According to EAM (force field), Cu$_2$AgAl [Fm$\bar{3}$m] has a unit-cell volume of 231.8 Å³ and a number of atoms in the cell of 16. According to PET-OMat-S (machine-learned potential), CrF$_2$ [P4$_2$/mnm] (remark: not the ground state) has a conventional cell volume (6 atoms) of 80.64 Å³ and a volume per atom of 13.44 Å³. According to PET-MAD-S 1.6 (machine-learned potential), PbSiGe$_6$ [I$\bar{4}$] has a volume of the conventional unit cell (Z = 2) of 393.1 Å³ and a volume per atom of 24.57 Å³. According to GGA-PBEsol, Li3AgCd2Ge2Se6Te2 [P1] has a unit cell volume of 411.6 Å³ and a number of atoms in the cell of 16. According to GGA-PBE, 4H-SiC has a unit cell volume (8 atoms) of 83.98 Å³ and a volume per atom of 10.50 Å³. According to vdW-DF3-opt2, NbAl [Cmcm] has a unit-cell volume (8 atoms) of 135.0 Å³. At the r²SCAN level, NiPdCuSb [F$\bar{4}$3m] shows a unit cell volume of 231.2 Å³ and a number of atoms in the cell of 16. At the HSE level, SrGeF$_6$ [R$\bar{3}$m] shows a volume of the conventional unit cell (hexagonal axes, Z = 3) of 304.9 Å³ and a volume per atom of 12.70 Å³. At the GGA-PBEsol level, Al3InSb2Bi2 [Fmm2] shows a unit cell volume of 1017 Å³, a number of atoms in the cell of 32 and a volume per atom of 31.79 Å³. According to r2SCAN+rVV10, Ba$_4$Mn$_2$As$_2$Te$_3$ [I4/mmm] has a volume of the unit cell of 675.8 Å³ and a number of atoms in the cell of 22. According to PET-MAD-S 1.6 (machine-learned potential), Lu [P63/mmc] has a unit cell volume of 56.24 Å³ and a number of atoms in the cell of 2. At the r2SCAN+rVV10 level, Cs$_4$Cu$_2$Fe$_4$O$_9$ [P$\bar{1}$] shows a unit cell volume of 354.7 Å³ and a number of atoms in the cell of 19.